Simulation summary

[optB88-vdW] V-Co-Zn compound VCo₃Zn₂ (space group P4/mmm, No. 123): density of states within about 0.2 eV of the Fermi level = 0.647 states/eV per atom
[r2SCAN] erbium yttrium aluminum oxide ErYAl₂O₆ (space group Pmc2₁, No. 26): bulk modulus = 214 GPa
[r2SCAN] CaPd2Al3 (space group P6/mmm): states at the Fermi level per eV per atom of its element (Ca 3d) = 0.54, states at the Fermi level per eV per atom of its element (Pd 4d) = 0.26, states at the Fermi level per eV per atom of its element (Al 3p) = 0.53
[PET-OMAD-S (machine-learned potential)] Ba-Pt compound Ba₂Pt (space group R3̄m, No. 166): formation energy = -0.54 eV/atom
[r2SCAN] CuMg₂(PO₄)₂ (space group P1̄, No. 2), at T = 300 K: frequency below which heat is carried (50%) = 82 cm-1, frequency below which heat is carried (90%) = 205 cm-1
[r2SCAN+U] Ba₂CoB₆O₁₂ (space group R3̄, No. 148): bulk over shear modulus = 2.16, longitudinal sound speed = 5.28 km/s, transverse sound speed = 2.83 km/s, mean sound speed = 3.16 km/s, Debye temperature = 417 K, minimum lattice thermal conductivity = 1.2 W/(m K)
[HSE06] francium sodium chloride Fr₂Na₃Cl₅ (space group C2/m, No. 12): formation energy = -1.94 eV/atom
[r2SCAN] CrCoAlB2 (space group Amm2): electrons per atom (filled shells, Cr 3d) = 5.3, band centre from the Fermi level (filled shells, Cr 3d) = -2.55 eV, electrons per atom (filled shells, Co 3d) = 7.9, band centre from the Fermi level (filled shells, Co 3d) = -2.40 eV, electrons per atom (filled shells, Al 3p) = 2.1, band centre from the Fermi level (filled shells, Al 3p) = -4.58 eV
[r2SCAN] Pd-Au-Bi compound PdAuBi₆ (space group R3̄, No. 148), (112̄0) surface, 3.5-Å-thick slab: work function = 4.54 eV
[r2SCAN] Ga3PAs2 (space group P3m1), +1.5% uniaxial strain along [0001]: computed smallest direct gap = 1.154 eV
[r2SCAN] Zr-Ni-Cu compound ZrNi₂Cu (space group Pmmn, No. 59): states at the Fermi level = 0.48 per eV per atom
[r2SCAN] Sc-Zr-Ti compound ScZr₄Ti (space group C2/c, No. 15): width of hyperbolic range = 0.00 eV, mean interband ε2 from 800 to 2500 nm = 50
[r2SCAN] sodium lithium iridium chloride NaLi₂IrCl₆ (space group R3, No. 146): energy above hull = 36 meV/atom, cohesive energy = 3.42 eV/atom, density = 3.57 g/cm³, formation energy with spin-orbit coupling = -1.508 eV/atom
[r2SCAN] amorphous SiO2/HfO2 with an oxide layer of 75% Li and 25% Sr (remark: a learned potential made the glass): threshold shift = -1.03 V, added thickness = 1.34 Å, energy per cation from its crystalline oxide = -0.854 eV
[r2SCAN] Bi₂Cu₅B₄O₁₄ (space group P1̄, No. 2): shear modulus = 32.8 GPa, Young's modulus = 84.1 GPa, Poisson ratio = 0.28, density = 5.58 g/cm³, hydrostatic bulk modulus = 54.3 GPa, universal anisotropy index = 3.4
[HSE06 + SOC] AlVO4 (space group C2/m), electrons: Seebeck coefficient at 900 K (doping 1e+18 per cm³) = -882 μV/K, Seebeck coefficient at 900 K (doping 1e+19 per cm³) = -684 μV/K, Seebeck coefficient at 900 K (doping 1e+20 per cm³) = -485 μV/K, Seebeck coefficient at 900 K (doping 1e+21 per cm³) = -285 μV/K
[HSE06] Ca-Au-Al compound Ca₂Au₅Al₂ (space group P4/mmm, No. 123), +1% isotropic strain within the (100) plane (remark: doubtful): density of states within about 0.2 eV of the Fermi level = 0.272 states/eV per atom
[r2SCAN] In5Sb3Te3 (space group Pmm2) (remark: without LO-TO splitting): highest zone-center phonon = 186 cm-1
[HSE06] calcium metagermanate (CaGeO₃) (space group P1̄, No. 2): computed band gap = 5.16 eV
[r2SCAN+rVV10] (101) Tb(SeO₃)Br surface (space group Pnma, No. 62) (remark: 4f levels left out): surface semilocal ionisation energy = 8.69 eV, surface semilocal electron affinity = 4.10 eV
[r2SCAN] yttrium copper antimonide YCuSb₂ (space group P4/nmm, No. 129), neutral vacant Sb site (Va_Sb), 2b lattice site, (x, y, z) = (0.75, 0.25, 0.5), Sb-rich chemical potential limit: formation energy = 0.62 eV
[r2SCAN] Pd5Pt4Au (space group P4/mmm): interband ε2 (0.5 eV) = 118, interband ε2 (0.75 eV) = 65, interband ε2 (1 eV) = 46, interband ε2 (1.25 eV) = 37, interband ε2 (1.5 eV) = 30, interband ε2 (2 eV) = 18
[r2SCAN+rVV10] Sb₄(P₂Se₆)₃ (space group P2₁/c, No. 14): electrons per atom (filled shells, Sb 5s) = 1.9, band centre from the valence band top (filled shells, Sb 5s) = -8.12 eV, electrons per atom (filled shells, Sb 5p) = 2.4, electrons per atom (filled shells, P 3p) = 3.0, electrons per atom (filled shells, Se 4p) = 4.4, band centre from the valence band top (filled shells, Se 4p) = -2.31 eV
[mBJ] calcium magnesium titanium oxide CaMgTi₂O₆ (space group Pmn2₁, No. 31): computed band gap = 3.55 eV
[r2SCAN, for the best-conducting or the mean polarisation] SrAg₆Al₄Ge₂O₁₂ (space group C2/m, No. 12): photon energy at which transitions between bands give an ε2 of 1 for the best-conducting or the mean polarisation = 3.74 eV, energy of the lowest plasmon for the best-conducting or the mean polarisation = 2.18 eV
[r2SCAN] magnesium lead silicide Mg₆Pb₂Si (space group Immm, No. 71): volume = 24.7 Å³/atom
[r2SCAN] CdHgSTe (space group P3m1, No. 156): volume = 30.4 Å³/atom
[r2SCAN] La-Pd-Zn compound La₂Pd₃Zn₅ (space group Ibam, No. 72): electrons per atom (filled shells, Zn 3d) = 10, band centre from the Fermi level (filled shells, Zn 3d) = -7.42 eV
[HSE06] (201) CaFe2O4-type magnesium aluminate surface, top layer Al, then O, from the bulk band edges: surface ionization energy = 8.83 eV
[r2SCAN+rVV10] amorphous Si35Hf34La31 oxynitride with 29% N (remark: a learned potential made the glass; this method failed its lab check; its conductivities tend to be low): Allen-Feldman thermal conductivity (600 K) = 0.765 W/(m K)
[r2SCAN+rVV10] CdTe(111)B [F4̄3m] deposited on RhF₃(0001) [R3̄c]: work of separation = 1.87 J/m², shortest distance across = 2.08 Å, interface dipole = -2.18 eV
[r2SCAN] Mg-Ni-In compound MgNiIn₃ (space group P2₁/m, No. 11): states at the Fermi level per eV per atom of its element (Ni 3d) = 0.36, states at the Fermi level per eV per atom of its element (In 5s) = 0.070, states at the Fermi level per eV per atom of its element (In 5p) = 0.30